Simulation summary

* monoclinic Pd2RhSb4 in C2/m, no. 12: r2SCAN V_zz(Rh) -2.21 ×10²¹ V/m², electric field gradient asymmetry η at the rhodium nucleus 0.80, V_zz(Pd) -2.59 ×10²¹ V/m², electric field gradient asymmetry η at the palladium nucleus 0.78, magnitude of C_Q(Pd) 41.3 MHz, highest nuclear quadrupole resonance frequency of palladium 11.3 MHz
* tetragonal In4AgMg5 in P4/mmm, no. 123: r2SCAN V_zz(Ag) 2.79 ×10²¹ V/m², electric field gradient asymmetry η at the silver nucleus 0.00
* cubic Al7InLa8O24 in Pm-3m, no. 221: r2SCAN V_zz(La) 2.65 ×10²¹ V/m², electric field gradient asymmetry η at the lanthanum nucleus 0.00, magnitude of C_Q(La) 13.2 MHz, highest nuclear quadrupole resonance frequency of lanthanum 2.83 MHz, V_zz(In) 0.00 ×10²¹ V/m²
* monoclinic UTl2CsBr6 in P21/c, no. 14: r²SCAN+U V_zz(Cs) -6.26 ×10²¹ V/m², electric field gradient asymmetry η at the cesium nucleus 0.42, magnitude of C_Q(Cs) 0.519 MHz, highest nuclear quadrupole resonance frequency of cesium 0.109 MHz, V_zz(Tl) 3.61 ×10²¹ V/m², electric field gradient asymmetry η at the thallium nucleus 0.29
* orthorhombic Ga5AgCa2 in Cmcm, no. 63: r2SCAN V_zz(Ag) 11.8 ×10²¹ V/m², electric field gradient asymmetry η at the silver nucleus 0.06
* monoclinic Ni2Y2Si in C2/c, no. 15: r2SCAN V_zz(Y) 6.65 ×10²¹ V/m², electric field gradient asymmetry η at the yttrium nucleus 0.54, V_zz(Ni) 4.97 ×10²¹ V/m², electric field gradient asymmetry η at the nickel nucleus 0.12, magnitude of C_Q(Ni) 19.5 MHz, highest nuclear quadrupole resonance frequency of nickel 9.76 MHz
* C8H6N2O5W in P-1: r²SCAN+rVV10 V_zz(W) -2.72 ×10²¹ V/m², electric field gradient asymmetry η at the tungsten nucleus 0.76
* monoclinic IrTl2Li2O6 in C2/m, no. 12: r2SCAN V_zz(Li) -0.22 ×10²¹ V/m², electric field gradient asymmetry η at the lithium nucleus 0.64, magnitude of C_Q(Li) 0.215 MHz, highest nuclear quadrupole resonance frequency of lithium 0.115 MHz, V_zz(Tl) 20.6 ×10²¹ V/m², electric field gradient asymmetry η at the thallium nucleus 0.05
* rhombohedral In3HgBr3 in R-3, no. 148: r²SCAN+rVV10 V_zz(In) 4.38 ×10²¹ V/m², electric field gradient asymmetry η at the indium nucleus 0.57, magnitude of C_Q(In) 81.8 MHz, highest nuclear quadrupole resonance frequency of indium 13.3 MHz, V_zz(Br) -13.2 ×10²¹ V/m², electric field gradient asymmetry η at the bromine nucleus 0.63
* FeNiIr6 in P4/mmm: r2SCAN V_zz(Fe) 0.87 ×10²¹ V/m², electric field gradient asymmetry η at the iron nucleus 0.83, V_zz(Ni) 0.84 ×10²¹ V/m², electric field gradient asymmetry η at the nickel nucleus 0.65, magnitude of C_Q(Ni) 3.27 MHz, highest nuclear quadrupole resonance frequency of nickel 1.75 MHz
* tetragonal InMoNb14 in P4/mmm, no. 123: r2SCAN V_zz(Mo) 0.95 ×10²¹ V/m², electric field gradient asymmetry η at the molybdenum nucleus 0.00, magnitude of C_Q(Mo) 0.505 MHz, highest nuclear quadrupole resonance frequency of molybdenum 0.152 MHz, V_zz(In) -0.12 ×10²¹ V/m², electric field gradient asymmetry η at the indium nucleus 0.00
* monoclinic UPb2Na2Se6 in C2/m, no. 12: r²SCAN+rVV10 V_zz(Na) 0.189 ×10²¹ V/m², electric field gradient asymmetry η at the sodium nucleus 0.74, magnitude of C_Q(Na) 0.474 MHz, highest nuclear quadrupole resonance frequency of sodium 0.258 MHz, V_zz(Pb) 6.66 ×10²¹ V/m², electric field gradient asymmetry η at the lead nucleus 0.34
* tetragonal Al2Ga2La in P4/nmm, no. 129: r2SCAN V_zz(La) 2.62 ×10²¹ V/m², electric field gradient asymmetry η at the lanthanum nucleus 0.00, magnitude of C_Q(La) 13.1 MHz, highest nuclear quadrupole resonance frequency of lanthanum 2.80 MHz
* tetragonal RhFe2V in P4/mmm, no. 123: r2SCAN V_zz(V) 0.55 ×10²¹ V/m², electric field gradient asymmetry η at the vanadium nucleus 0.00, magnitude of C_Q(V) 0.690 MHz, highest nuclear quadrupole resonance frequency of vanadium 0.148 MHz, V_zz(Fe) -0.93 ×10²¹ V/m², electric field gradient asymmetry η at the iron nucleus 0.18
* Sc2Cr4Ge5 in Ibam: r2SCAN V_zz(Sc) 1.22 ×10²¹ V/m², electric field gradient asymmetry η at the scandium nucleus 0.20, magnitude of C_Q(Sc) 6.51 MHz, highest nuclear quadrupole resonance frequency of scandium 1.39 MHz
* tetragonal Sn6Mn4La in I-42m, no. 121: r2SCAN V_zz(La) 6.03 ×10²¹ V/m², electric field gradient asymmetry η at the lanthanum nucleus 0.27, magnitude of C_Q(La) 30.1 MHz, highest nuclear quadrupole resonance frequency of lanthanum 6.39 MHz, V_zz(Mn) -5.19 ×10²¹ V/m², electric field gradient asymmetry η at the manganese nucleus 0.81
* monoclinic Sc6AsTe3Se2 in C2/m, no. 12: r2SCAN V_zz(As) -0.29 ×10²¹ V/m², electric field gradient asymmetry η at the arsenic nucleus 0.15, magnitude of C_Q(As) 2.21 MHz, highest nuclear quadrupole resonance frequency of arsenic 1.11 MHz, V_zz(Se) -1.95 ×10²¹ V/m², electric field gradient asymmetry η at the selenium nucleus 0.05
* monoclinic CrBaF5 in C2/c, no. 15: r²SCAN+U V_zz(Ba) -4.09 ×10²¹ V/m², electric field gradient asymmetry η at the barium nucleus 0.83, magnitude of C_Q(Ba) 23.3 MHz, highest nuclear quadrupole resonance frequency of barium 12.9 MHz, V_zz(Cr) 7.09 ×10²¹ V/m², electric field gradient asymmetry η at the chromium nucleus 0.78
* orthorhombic TlH2AsO4 in Fdd2, no. 43: r2SCAN V_zz(Tl) 5.39 ×10²¹ V/m², electric field gradient asymmetry η at the thallium nucleus 0.38, V_zz(H) 2.05 ×10²¹ V/m², electric field gradient asymmetry η at the hydrogen nucleus 0.15, magnitude of C_Q(H) 0.142 MHz, highest nuclear quadrupole resonance frequency of hydrogen 0.112 MHz
* orthorhombic Np2LiRbS4 in Cmcm, no. 63: r2SCAN V_zz(Rb) -1.69 ×10²¹ V/m², electric field gradient asymmetry η at the rubidium nucleus 0.28, magnitude of C_Q(Rb) 5.46 MHz, highest nuclear quadrupole resonance frequency of rubidium 2.76 MHz, V_zz(Li) -0.069 ×10²¹ V/m², electric field gradient asymmetry η at the lithium nucleus 0.10
* trigonal Th2N2S in P-3m1, no. 164: r2SCAN V_zz(Th) 10.9 ×10²¹ V/m², electric field gradient asymmetry η at the thorium nucleus 0.00, magnitude of C_Q(Th) 823 MHz, highest nuclear quadrupole resonance frequency of thorium 247 MHz, V_zz(N) -0.50 ×10²¹ V/m², electric field gradient asymmetry η at the nitrogen nucleus 0.00
* Ca2CdSnBr8 in P2/m: r²SCAN+rVV10 V_zz(Ca) -0.62 ×10²¹ V/m², electric field gradient asymmetry η at the calcium nucleus 0.75, magnitude of C_Q(Ca) 0.616 MHz, highest nuclear quadrupole resonance frequency of calcium 0.124 MHz, V_zz(Cd) 2.45 ×10²¹ V/m², electric field gradient asymmetry η at the cadmium nucleus 0.35
* orthorhombic BiAuAg2 in Cmcm, no. 63: r2SCAN V_zz(Ag) -2.54 ×10²¹ V/m², electric field gradient asymmetry η at the silver nucleus 0.22, V_zz(Bi) -19.1 ×10²¹ V/m², magnitude of C_Q(Bi) 195 MHz, highest nuclear quadrupole resonance frequency of bismuth 32.4 MHz
* monoclinic Bi3LaSe6 in P21/m, no. 11: r²SCAN+rVV10 V_zz(La) -3.73 ×10²¹ V/m², electric field gradient asymmetry η at the lanthanum nucleus 0.45, magnitude of C_Q(La) 18.6 MHz, highest nuclear quadrupole resonance frequency of lanthanum 3.89 MHz
* tetragonal Ga2TeS4 in I4/m, no. 87: r²SCAN+rVV10 V_zz(S) -6.15 ×10²¹ V/m², electric field gradient asymmetry η at the sulfur nucleus 0.09, magnitude of C_Q(S) 10.3 MHz, highest nuclear quadrupole resonance frequency of sulfur 5.17 MHz
* orthorhombic BiF3 in Cmcm, no. 63: r2SCAN V_zz(Bi) -7.82 ×10²¹ V/m², electric field gradient asymmetry η at the bismuth nucleus 0.53, magnitude of C_Q(Bi) 79.8 MHz, highest nuclear quadrupole resonance frequency of bismuth 13.0 MHz
* orthorhombic ZnCu2Y2 in Immm, no. 71: r2SCAN V_zz(Zn) 3.83 ×10²¹ V/m², electric field gradient asymmetry η at the zinc nucleus 0.01, magnitude of C_Q(Zn) 11.3 MHz, highest nuclear quadrupole resonance frequency of zinc 3.39 MHz
* orthorhombic ZrEuSe3 in Pnma, no. 62: r2SCAN V_zz(Eu) -3.46 ×10²¹ V/m², electric field gradient asymmetry η at the europium nucleus 0.30, magnitude of C_Q(Eu) 75.5 MHz, highest nuclear quadrupole resonance frequency of europium 22.3 MHz, V_zz(Zr) -3.71 ×10²¹ V/m², electric field gradient asymmetry η at the zirconium nucleus 0.39
* tetragonal InZnHf6 in P4/mmm, no. 123: r2SCAN V_zz(Zn) -0.35 ×10²¹ V/m², electric field gradient asymmetry η at the zinc nucleus 0.00, magnitude of C_Q(Zn) 1.03 MHz, highest nuclear quadrupole resonance frequency of zinc 0.310 MHz, V_zz(In) 0.84 ×10²¹ V/m², electric field gradient asymmetry η at the indium nucleus 0.00
* Y3Ru2Ga in P4/mmm: r2SCAN V_zz(Ru) 1.63 ×10²¹ V/m², electric field gradient asymmetry η at the ruthenium nucleus 0.00, magnitude of C_Q(Ru) 18.1 MHz, highest nuclear quadrupole resonance frequency of ruthenium 5.43 MHz, V_zz(Ga) -0.79 ×10²¹ V/m², electric field gradient asymmetry η at the gallium nucleus 0.00
* monoclinic VSnF4 in C2/c, no. 15: r²SCAN+U V_zz(Sn) 6.91 ×10²¹ V/m², electric field gradient asymmetry η at the tin nucleus 0.42, V_zz(V) -1.36 ×10²¹ V/m², electric field gradient asymmetry η at the vanadium nucleus 0.41, magnitude of C_Q(V) 1.71 MHz, highest nuclear quadrupole resonance frequency of vanadium 0.360 MHz
* monoclinic Sn2Zn4Ca3 in C2/m, no. 12: r2SCAN V_zz(Sn) 4.03 ×10²¹ V/m², electric field gradient asymmetry η at the tin nucleus 0.25